DFT results

Calculations on Be1 Ge1 P2 (#122) with DFT-r2SCAN yield a unit-cell volume of 280.2 Å³, a number of formula units Z of 4 and a volume per atom of 17.51 Å³.
With MACE-MPA-0 (machine-learned potential), we obtain for BeHgMgTe3 (Imm2) a conventional cell volume of 372.5 Å³, a number of formula units Z of 2 and a volume per atom of 31.04 Å³.
Calculations on Cu3 In2 O6 Rh1 (#12) with DFT (LDA) yield a unit cell volume of 299.9 Å³ and a number of formula units Z of 2.
Calculations on Sr2TiSnO6 (Fm-3m) with DFT-PBEsol yield a volume of the unit cell of 504.5 Å³ and a number of formula units Z of 4.
With r2SCAN+rVV10, we obtain for AgCd2InS4 (I-4) a unit-cell volume (16 atoms) of 393.9 Å³.
With DFT-PBEsol, we obtain for C1 W3 (#62) a unit cell volume of 205.4 Å³ and a number of atoms in the cell of 16.
Calculations on Al6 Cu1 Pt3 (#156) with DFT-PBEsol yield a conventional cell volume (Z = 1) of 156.2 Å³.
Calculations on MnRu2 (Cmcm) with DFT-PBEsol yield a volume of the unit cell (12 atoms) of 148.7 Å³.